Calculated properties

According to HSE06+BSE, ferroelectric lithium metatantalate (under uniaxial strain of +1.5% in the [0001] direction) has a binding energy E_bind of the lowest momentum-direct exciton of 0.562 eV and a n_BSE(589 nm) of 2.360. In experiments on unstrained LiTaO3 (R3c), the refractive index is 2.18 (single crystal, at 633 nm, listed as n0).
According to HSE06+BSE, monoclinic Br4LiSc (space group P2/m, No. 10) has a binding energy E_bind of the lowest momentum-direct exciton of 1.122 eV and a first bright exciton energy E_X of 3.104 eV.
According to HSE06+BSE, rhombohedral F3O3Rb3Te (space group R3, No. 146) (fixed Cs3TeO3F3 cell) has a binding energy E_bind of the lowest momentum-direct exciton of 2.860 eV and a first bright exciton energy E_X of 2.382 eV.
At the G0W0+BSE level, hexagonal O2RbSc (space group P6_3/mmc, No. 194) shows a binding energy E_bind of the lowest momentum-direct exciton of 0.594 eV and a n_BSE(589 nm) of 2.025.
At the HSE06+BSE level, NaCdPO4 (space group I-4) shows a binding energy E_bind of the lowest momentum-direct exciton of 1.355 eV, a first bright exciton energy E_X of 4.385 eV and a n_BSE(589 nm) of 1.645.
According to G0W0+BSE, rhombohedral Bi2O6SnSr (space group R3, No. 146) (at 4 GPa) has a binding energy E_bind of the lowest momentum-direct exciton of 0.406 eV, a first bright exciton energy E_X of 4.033 eV and a n_BSE(589 nm) of 2.516.
At the HSE06+BSE level, CaMgTi4O10 (space group Amm2) shows a binding energy E_bind of the lowest momentum-direct exciton of 1.343 eV, a first bright exciton energy E_X of 4.013 eV and a n_BSE(589 nm) of 1.980.
According to G0W0+BSE, monoclinic KLiMg3O4 (space group Cm, No. 8) has a binding energy E_bind of the lowest momentum-direct exciton of 0.770 eV, a first bright exciton energy E_X of 5.215 eV and a n_BSE(589 nm) of 1.693.
At the HSE06+BSE level, orthorhombic BiO3Y (space group Pna2_1, No. 33) shows a binding energy E_bind of the lowest momentum-direct exciton of 0.431 eV, a first bright exciton energy E_X of 3.982 eV, a strong optical absorption onset E_onset at 10 μm⁻¹ of 3.861 eV, an optical reflectivity at a wavelength of 589 nm of 18.24 % and a refractive index at 589 nm of 2.491.
At the HSE06+BSE level, CH4N2Se (space group P-421m) (+3% biaxial strain in the (001) plane) shows a binding energy E_bind of the lowest momentum-direct exciton of 2.393 eV and a first bright exciton energy E_X of 3.307 eV.
According to G0W0+BSE, trigonal Cl6CsHgIn (space group P312, No. 149) has a binding energy E_bind of the lowest momentum-direct exciton of 1.407 eV, a first bright exciton energy E_X of 4.221 eV and a n_BSE(589 nm) of 1.719.
According to HSE06+BSE, cubic AgBC4N4 (silver tetracyanoborate) (space group P-43m, No. 215) (ε = -3% along [001], all other strain components zero) has a binding energy E_bind of the lowest momentum-direct exciton of 1.794 eV, a first bright exciton energy E_X of 4.274 eV and a n_BSE(589 nm) of 1.707.
According to HSE06+BSE, 2H-copper aluminum dioxide ([1-100]–[0001] shear strain: +6.75%) has a binding energy E_bind of the lowest momentum-direct exciton of 0.626 eV, a first bright exciton energy E_X of 3.594 eV and a n_BSE(589 nm) of 2.445.
According to HSE06+BSE, orthorhombic Cl (elemental chlorine) (space group Pbca, No. 61) has a binding energy E_bind of the lowest momentum-direct exciton of 3.285 eV and a first bright exciton energy E_X of 3.143 eV.